C11H20PPd in P-1, No. 2 was studied in r2SCAN+rVV10 shifted to the HSE06 gap, where its n∞ equals 1.86, its high-frequency dielectric constant equals 3.45, its refractive index at 589 nm equals 1.93, its optical birefringence (λ → ∞) equals 0.235, its birefringence (λ = 589 nm) equals 0.312 and its V-number equals 14. Within r2SCAN shifted to the HSE06 gap, Ba6Sc2Ti4O17 in P63/mmc is found to have a n∞ of 2.02, a high-frequency dielectric constant of 4.08, a refractive index at 589 nm of 2.07, an optical birefringence (λ → ∞) of 0.052, a birefringence (λ = 589 nm) of 0.055 and a V-number of 31. Within r2SCAN shifted to the HSE06 gap, AlGaCa2O5 in Cmc2_1, No. 36 is found to have a n∞ of 1.83, a high-frequency dielectric constant of 3.36, a refractive index at 589 nm of 1.86, an optical birefringence (λ → ∞) of 0.032, a birefringence (λ = 589 nm) of 0.033 and a V-number of 50. K2Cr2GeSe6 in C2/m was studied in r2SCAN+rVV10 shifted to the HSE06 gap, where its n∞ equals 2.80, its high-frequency dielectric constant equals 7.82, its refractive index at 589 nm equals 2.89, its optical birefringence (λ → ∞) equals 0.477, its birefringence (λ = 589 nm) equals 0.260 and its direct absorption edge (α = 1 μm⁻¹) equals 1.61 eV. Within r2SCAN shifted to the HSE06 gap + spin-orbit coupling, BiRbCs2F6 in Fm-3m, No. 225 is found to have a n∞ of 1.55, a high-frequency dielectric constant of 2.41, a refractive index at 589 nm of 1.57, a V-number of 40, a direct absorption edge (α = 1 μm⁻¹) of 5.33 eV and a theoretical absorption edge offset above Eg of 0.02 eV. Rb2CsCl3 in P-3m1, No. 164 was studied in r2SCAN+rVV10 shifted to the HSE06 gap, where its n∞ equals 1.56, its high-frequency dielectric constant equals 2.43, its refractive index at 589 nm equals 1.57, its optical birefringence (λ → ∞) equals 0.001, its birefringence (λ = 589 nm) equals 0.001 and its V-number equals 50. Within r2SCAN+U+rVV10 shifted to the HSE06 gap, MnTcBr6 in P-31m is found to have a n∞ of 2.23, a high-frequency dielectric constant of 4.95, a refractive index at 589 nm of 2.53, an optical birefringence (λ → ∞) of 0.151, a birefringence (λ = 589 nm) of 0.282 and a direct absorption edge (α = 1 μm⁻¹) of 2.32 eV. Within r2SCAN shifted to the HSE06 gap, Ga2BaSb2O7 in R32, No. 155 is found to have a n∞ of 1.84, a high-frequency dielectric constant of 3.38, a refractive index at 589 nm of 1.88, an optical birefringence (λ → ∞) of 0.078, a birefringence (λ = 589 nm) of 0.093 and a V-number of 26. Within r2SCAN shifted to the HSE06 gap, Pu3PbK4O12 in Im-3m, No. 229 is found to have a n∞ of 2.35, a high-frequency dielectric constant of 5.52, a refractive index at 589 nm of 2.93, a direct absorption edge (α = 1 μm⁻¹) of 2.22 eV, a theoretical absorption edge offset above Eg of 0.22 eV and a direct absorption edge (α = 10 μm⁻¹) of 2.25 eV. Within r2SCAN shifted to the HSE06 gap, NpRb3O4 in P2/c, No. 13 is found to have a n∞ of 1.80, a high-frequency dielectric constant of 3.25, a refractive index at 589 nm of 1.84, an optical birefringence (λ → ∞) of 0.114, a birefringence (λ = 589 nm) of 0.132 and a V-number of 22. Within r2SCAN+rVV10 shifted to the HSE06 gap, LaTlGeS4 in P2_1/m, No. 11 is found to have a n∞ of 2.45, a high-frequency dielectric constant of 5.99, a refractive index at 589 nm of 2.58, an optical birefringence (λ → ∞) of 0.071, a birefringence (λ = 589 nm) of 0.079 and a V-number of 14. C8H7CuF3N4O4S in Cc, No. 9 was studied in r2SCAN+rVV10 shifted to the HSE06 gap, where its n∞ equals 1.64, its high-frequency dielectric constant equals 2.69, its refractive index at 589 nm equals 1.66, its optical birefringence (λ → ∞) equals 0.083, its birefringence (λ = 589 nm) equals 0.084 and its V-number equals 42.